K2ZnCr4O14·2H2O [P-1] by r2SCAN => stiffness matrix element C44 14.0 GPa, stiffness matrix element C55 13.7 GPa, stiffness matrix element C66 20.2 GPa, stiffness matrix element C14 3.1 GPa, stiffness matrix element C15 4.1 GPa, stiffness matrix element C16 0.1 GPa
amorphous Zn72In28 oxide by r2SCAN+rVV10 (remark: a learned potential made the glass) => volumetric mass density 6.027 g/cm³, modulus of elasticity in tension 99.724 GPa, mean cationic coordination number ⟨CN⟩ 4.514, mean bond length 2.041 angstrom, energy of formation ΔEf -1.607 eV per atom